* cubic RbCs₃I₄ (space group Im3̄m, No. 229): DFT-LDA conventional cell volume 669.1 Å³, number of formula units Z 2
* tetragonal Cu₂ScSi₂ (space group I4/mmm, No. 139): SevenNet-0 (machine-learned potential) conventional cell volume 147.2 Å³, number of formula units Z 2
* A15 AuNb₃: PET-MAD-S 1.6 (machine-learned potential) conventional cell volume 142.6 Å³, number of atoms in the cell 8
* ScAlN2 (space group P4/mmm): SevenNet-0 (machine-learned potential) conventional cell volume 40.52 Å³, number of atoms in the cell 4, volume per atom 10.13 Å³
* tetragonal cobalt disilicide (space group I4/mcm, No. 140): OFR2 conventional cell volume 142.1 Å³, number of formula units Z 4, volume per atom 11.85 Å³
* rhombohedral VAgSe₂ (space group R3̄m, No. 166): GGA-PBEsol (remark: not the ground state) conventional cell volume (hexagonal axes) 227.1 Å³, number of formula units Z 3
* Zr3CN2 (space group C2/m): GGA-PBE conventional cell volume 298.4 Å³, number of formula units Z 4
* orthorhombic CuRhMo (space group Imm2, No. 44): DFT-LDA conventional cell volume 78.70 Å³, number of atoms in the cell 6
* Li2MnBr5 (space group Cm): MACE-MPA-0 (machine-learned potential) conventional cell volume 503.9 Å³, number of atoms in the cell 16
* trigonal YSrCsCl₆ (space group P312, No. 149): GGA-PBE conventional cell volume 355.7 Å³, number of atoms in the cell 9
* orthorhombic NiV₃Sb₅ (space group Pmma, No. 51): r2SCAN+rVV10 conventional cell volume 379.3 Å³, number of formula units Z 2
* trigonal Pt₂SnS₄Se₂ (space group P3m1, No. 156): PET-MAD-S 1.6+D3(BJ) (machine-learned potential) conventional cell volume (9 atoms) 186.3 Å³